Formula & Space group & Functional & Remark & Result \\
\hline
monoclinic Sc$_{6}$AsP$_{2}$S$_{3}$ & #12 & HSE06 hybrid DFT & - & calculated band gap 0.00 eV \\
monoclinic La$_{6}$RhPd$_{3}$ & #14 & r2SCAN meta-GGA & - & electrons per atom (filled shells, La 5d) 2.0; band centre from the Fermi level (filled shells, La 5d) -1.88 eV; electrons per atom (filled shells, La 4f) 0.2; band centre from the Fermi level (filled shells, La 4f) -2.21 eV; electrons per atom (filled shells, Rh 4d) 8.3; band centre from the Fermi level (filled shells, Rh 4d) -3.01 eV \\
Ca5Al9 & R-3m & r2SCAN meta-GGA & - & width of hyperbolic range 0.00 eV; mean interband ε2 from 800 to 2500 nm 38 \\
R-3m YOF(0001) on Fm-3m NiSi2(111) & - & r2SCAN+rVV10 & this method missed its lab check & static permittivity of the film's bulk crystal along the normal 11.3; electronic permittivity of the film's bulk crystal along the normal 3.11 \\